First-principles data

Calculations on Ga2TiO5 (C2/c) (at 300 K) with r²SCAN yield a volumetric heat capacity at constant volume of 3.06 MJ/(m³ K) and a cubic anharmonic force as a percentage of the harmonic force at classical thermal displacements of 14.
When TaSbO4 (stibiotantalite, Pna21) is measured, the density is 7.53 g/cm³ (calculated from X-ray cell). Calculations on TaSbO4 (Pnna) with r²SCAN yield an energy above the hull (EAH) of 0.0 meV per atom, a cohesive energy of 6.07 eV per atom, a calculated density of 7.42 g/cc and a ΔH_f (incl. SOC) of -2.413 eV per atom.
Calculations on the InAlAs2(110)–HfGe interface with r²SCAN with HSE06 band edges (remark: this method failed its lab check) yield an electron barrier height of 0.27 eV and a hole barrier height of 1.09 eV.
Calculations on Ba4MnO12Sb3 (Im-3m) (at 300 kelvin) with r²SCAN+U (remark: metallic, and in good metals electrons carry most of the heat; the lattice part leaves out scattering by electrons, so may be too high) yield a phonon thermal conductivity of the isotopically pure crystal of 3.7 W/m·K, a volumetric heat capacity at constant volume of 2.48 MJ/(m³ K), an anharmonic phonon linewidth as a percentage of phonon frequency (weighted by heat capacity) of 3.1 and a cubic anharmonic force as a percentage of the harmonic force at classical thermal displacements of 18.
With r²SCAN with HSE06 band edges, we obtain for a Ge dopant on a P site in cadmium diphosphide (I4122) (at the allowed chemical potentials that minimize its formation energy) (remark: further charges may be stable) a defect formation enthalpy with the Fermi energy at midgap of 1.06 eV.
Calculations on C3HAg2N3O3 (C2/c) with r²SCAN+rVV10 yield a stiffness matrix element C44 of 13.6 GPa, a stiffness matrix element C55 of 44.6 GPa, a stiffness matrix element C66 of 33.1 GPa, a stiffness matrix element C15 of 65.1 GPa, a stiffness matrix element C25 of 28.7 GPa and a stiffness matrix element C35 of 16.7 GPa.
Calculations on BiOS2Sb (P4/nmm) with SevenNet-l3i5+D3(BJ) (machine-learned potential) (remark: without LO-TO splitting) yield a highest optical phonon frequency at Γ of 502 cm^-1.
Calculations on C2Ta3 (R-3c) with r²SCAN yield a plasma frequency of 3.92 eV, a √⟨v_F²⟩ of 3.82 ×10⁵ m/s, a ρ_0λ product of 13.2 ×10⁻¹⁶ Ω m², a minimum plasma frequency of 3.32 eV, an ω_p,max of 4.90 eV and a best-axis ρλ of 8.66 ×10⁻¹⁶ Ω m².
Calculations on B2F2O3Pb (P31m) (at 600 kelvin) with r²SCAN yield a cubic anharmonic force as a percentage of the harmonic force at classical thermal displacements of 16, a percentage contribution of four-phonon processes to the scattering of heat-carrying phonons of 21 and a percentage contribution of tunneling to thermal conductivity of 9.
Calculations on HgPb3S3Se (R3m) with DFT-LDA yield an E_f of -0.47 eV per atom.
Calculations on Al4CaPd2Y (Amm2) with r²SCAN yield an interband imaginary permittivity ε″ at 3 eV of 10 and an interband imaginary permittivity ε″ at 5 eV of 5.8.
With r²SCAN+rVV10, we obtain for Hg4SSe2Te (I-42m) an ε_1 at 633 nm of 11 and a dielectric loss factor ε″ at 633 nm wavelength of 6.5.
Calculations on GaInO5Sn (P2/m) with HSE yield a computed minimum vertical gap between the valence and conduction bands of 3.26 eV and a computed band gap in the presence of spin-orbit coupling of 3.26 eV.
With r²SCAN, we obtain for the Al–Fe antisite pair in Al6Fe (Cmcm) (charge: 0) a ΔE for site exchange of a nearby atom pair of 1.52 eV.
Experiment gives Pd2Si (P-62m) a Debye temperature of 337 K (calorimetric, low-temperature specific heat). With PBE0, we obtain for dipalladium silicide (P-62m) a Debye characteristic temperature of 325 K.
Calculations on AgP2S6Y (P-31c) with r²SCAN+rVV10 (remark: without LO-TO splitting) yield a highest optical phonon frequency at Γ of 567 cm^-1.
Calculations on B15Bi2K7O30Sr (R32) with r²SCAN yield a m_e* in the ab plane of 0.89 m0 and an electron effective mass m_e* along the c direction of 0.84 m0.
Calculations on ErPt2Si2 (I4/mmm) with r²SCAN yield a distance between nearest silicon atoms of 2.30 Å, a nearest-neighbour bond length d(Pt–Si) of 2.45 Å and a nearest-neighbour bond length d(Er–Si) of 3.15 Å.
With r²SCAN+rVV10, we obtain for BaLaMnSe4 (Cmcm) a volume magnetization μ_0M of 0.25 T and a P(E_F) of 100 %.
With r²SCAN, we obtain for F8GaHg2Rb (P-1) an atomic volume of 14.8 Å³/atom.
Calculations on Sc5Se4Si (I4/m) with r²SCAN yield an interband imaginary permittivity ε″ at 3 eV of 7.3 and an interband imaginary permittivity ε″ at 5 eV of 7.1.
With r²SCAN with HSE06 band edges, we obtain for a missing Zn atom in kesterite-type CZGeS (remark: further charges may be stable) a N_unpaired (q = -1) of 1 and a N_unpaired (q = -2) of 0.00.
Calculations on Ag2BaSe2 (I41/amd) with HSE yield a computed minimum vertical gap between the valence and conduction bands of 2.83 eV and a computed band gap in the presence of spin-orbit coupling of 2.72 eV.
Calculations on Ir4Si5 (P21/m) with r²SCAN yield a plasma frequency of 3.53 eV, a √⟨v_F²⟩ of 7.10 ×10⁵ m/s, a ρ_0λ product of 29.1 ×10⁻¹⁶ Ω m², a minimum plasma frequency of 2.10 eV, an ω_p,max of 5.06 eV and a best-axis ρλ of 14.6 ×10⁻¹⁶ Ω m².